Compound	Space group	Method	Electron-phonon coupling strength	Proportion of the total e-ph coupling strength λ carried by the three lowest-lying branches [%]	Critical temperature for superconductivity [K]	Superconducting Tc from anisotropic theory [K]	McMillan superconducting critical temperature [K]	Superconducting transition temperature from the Allen–Dynes formula [K]
Nb10Si6C	P-31m	r2SCAN meta-GGA	0.47	9	1.3	1.4	1.5	1.5